Pt8Mn (I4/mmm) | r²SCAN+rVV10 | volume of the unit cell (Z = 2) 269.2 Å³ | volume per atom 14.96 Å³
WZr4HfN6 (P3m1) | DFT (LDA) | volume of the unit cell 134.2 Å³ | number of formula units Z 1 | volume per atom 11.18 Å³